Y2HfIr4Ge3 (#115) / r2SCAN / density of states at the Fermi level: 0.41 per eV per atom
Cu2Ag4Au5 (#55) / r2SCAN / density of states at the Fermi level: 0.25 per eV per atom
RbBaFe2Br8 (#2) / r²SCAN+U+rVV10 / density of states at the Fermi level: 0.63 per eV per atom
Ba6AsSe2Cl3 (#12) / r²SCAN+rVV10 / density of states at the Fermi level: 0.32 per eV per atom
TbTc2 (#194) / r2SCAN / density of states at the Fermi level: 1.12 per eV per atom
Ba6Au5As (Immm) / r2SCAN / density of states at the Fermi level: 0.71 per eV per atom
Y8CP3S4 (R-3m) / r2SCAN / density of states at the Fermi level: 0.29 per eV per atom
Ag2CuBr6 (#14) / r²SCAN+U+rVV10 / density of states at the Fermi level: 0.063 per eV per atom
Y2RuSn2 (#72) / r2SCAN / density of states at the Fermi level: 0.47 per eV per atom
Au6In5 (Cmmm) / r2SCAN / density of states at the Fermi level: 0.34 per eV per atom
BaC8 (#191) / r2SCAN / density of states at the Fermi level: 0.21 per eV per atom
LaTiNbIr2 (I-4m2) / r2SCAN / density of states at the Fermi level: 0.54 per eV per atom
Y6Ge3AsS2 (#12) / r2SCAN / density of states at the Fermi level: 0.37 per eV per atom
CuMnVS4 (Imma) / r2SCAN / density of states at the Fermi level: 0.32 per eV per atom
Nb6GaC4 (#63) / r2SCAN / density of states at the Fermi level: 0.35 per eV per atom
CaVRh2 (#123) / r2SCAN / density of states at the Fermi level: 0.43 per eV per atom